First-principles data

Pb<sub>5</sub>MgTi<sub>2</sub>Nb<sub>2</sub>O<sub>15</sub> in Cm | r²SCAN | formation energy relative to the convex hull 14 meV atom⁻¹ | cohesive energy of the solid 5.62 eV atom⁻¹ | crystal density 7.98 g/cm3 | ΔH<sub>f</sub> (incl. SOC) -2.332 eV atom⁻¹
MgVO3 in P-1 | r2SCAN+U | crystal density 4.09 g/cm3
HfZrGa in Fmmm, at 300 K | r²SCAN | wavenumber below which vibrational modes carry 50% of the heat current 66 cm^-1 | wavenumber below which vibrational modes carry 90% of the heat current 138 cm^-1
Hf2MnFeIr2Al2 in P-4m2 | r²SCAN | ΔE<sub>f</sub> -0.70 eV atom⁻¹
cobaltite (CoAsS) | r²SCAN | Pugh's ratio B/G 1.19 | longitudinal speed of sound 6.88 km/s | transverse sound velocity 4.33 km/s | average sound speed v<sub>avg</sub> 4.77 km/s | Debye temperature θ<sub>D</sub> 584 K | minimum lattice thermal conductivity κ<sub>min</sub> 1.5 W/m-K
HfSeTe in I2<sub>1</sub>2<sub>1</sub>2<sub>1</sub> | GW (G0W0 from r2SCAN) | calculated direct band gap 2.893 eV | median optical excitation energy 5.630 eV
Mg<sub>5</sub>PdAg<sub>4</sub>(110) surface in P4/mmm, 9.2 Å film | r²SCAN | surface energy 1.01 J/m²
Ni2PdO4 in Cmmm | r2SCAN+U | ΔE<sub>f</sub> -0.95 eV atom⁻¹
BaSrCa<sub>2</sub>Au in P4/mmm | r²SCAN | R(450 nm) 58 % | R(550 nm) 60 % | R(633 nm) 67 % | R(650 nm) 68 %
La<sub>2</sub>Rh<sub>5</sub>InSi<sub>2</sub> in P4/mbm | r²SCAN | mean imaginary dielectric constant ε₂ due to interband transitions at wavelengths of 800 to 2500 nm 27
Ba<sub>2</sub>BN<sub>2</sub>F in Pnma, substitutional Be on the B site (BeB) | r2SCAN with HSE06 band edges | trap level E<sub>t</sub> − E<sub>v</sub> (0/-) 1.01 eV | trap depth E<sub>c</sub> − E<sub>t</sub> (0/-) 2.68 eV
chalcopyrite MgSnP<sub>2</sub> | HSE06 with spin-orbit coupling where it matters, at 300 K | n-type DOS effective mass m<sub>d</sub>* at the HSE06 level 0.17 m₀
Pd3Cu in Pm-3m | GGA-PBEsol | density of states within about 0.2 eV of the Fermi energy 0.997 states/eV per atom | polycrystalline shear modulus in the Voigt-Reuss-Hill approximation 63.79 GPa | E<sub>VRH</sub> 172.6 GPa | c<sub>11</sub> 244.8 GPa | c<sub>12</sub> 170.9 GPa | c<sub>44</sub> 91.90 GPa
GdCuGe in P6<sub>3</sub>/mmc | r²SCAN | gadolinium 5d density of states at the Fermi energy per eV per gadolinium atom 0.40 | gadolinium 4f density of states at the Fermi energy per eV per gadolinium atom 0.017 | copper 3d density of states at the Fermi energy per eV per copper atom 0.057 | germanium 4s density of states at the Fermi energy per eV per germanium atom 0.004 | germanium 4p density of states at the Fermi energy per eV per germanium atom 0.13
Ir2Ni2GeSi in P4mm | rev-vdW-DF2 | ΔE<sub>f</sub> -0.30 eV atom⁻¹
TlCeAlSe4 in P21/m | r2SCAN+rVV10 | ΔE<sub>f</sub> -1.23 eV atom⁻¹